Calculated properties

We ran DFT-PBE on TaMo6 (Fmmm) and found that its unit-cell volume is 451.1 Å³ and its number of formula units Z is 4.
When scandium vanadate (P2/c, No. 13) is calculated with DFT (r2SCAN), the unit cell volume (12 atoms) is 122.4 Å³ and the volume per atom is 10.20 Å³.
When Ni$_{2}$BaGe (P6$_{3}$/mmc, No. 194) is calculated with DFT (r2SCAN), the conventional cell volume (8 atoms) is 164.3 Å³ and the volume per atom is 20.54 Å³.
We ran DFT (LDA) on Nb (Im-3m) and found that its volume of the unit cell (2 atoms) is 34.20 Å³.
When Mo$_{2}$SrO$_{7}$ (P2/c, No. 13) is calculated with DFT (r2SCAN), the unit-cell volume is 386.4 Å³, the number of formula units Z is 2 and the volume per atom is 19.32 Å³.
When SnGeSiSe$_{6}$ (P2, No. 3) is calculated with DFT-PBEsol, the unit cell volume is 317.8 Å³ and the number of atoms in the cell is 9.
We ran MACE-MPA-0 (machine-learned potential) on Np$_{2}$AsP (P4/mmm, No. 123) and found that its cell volume is 81.40 Å³ and its number of formula units Z is 1.
We ran WC on CrB-type nickel monoboride and found that its unit-cell volume (8 atoms) is 63.41 Å³.
When Al$_{3}$WTi$_{2}$ (Cmmm, No. 65) is calculated with N12, the unit-cell volume is 186.0 Å³ and the number of atoms in the cell is 12.
When Au$_{5}$La (F$\bar{4}$3m, No. 216) is calculated with r2SCAN+SOC, the cell volume V is 485.1 Å³ and the number of formula units Z is 4.
We ran PBE+U on Li4InVO6 (Cm) and found that its cell volume is 294.2 Å³ and its number of formula units Z is 2.
When Hf4ZrCu (P4/mmm) is calculated with DFT (r2SCAN), the volume of the unit cell (6 atoms) is 123.8 Å³.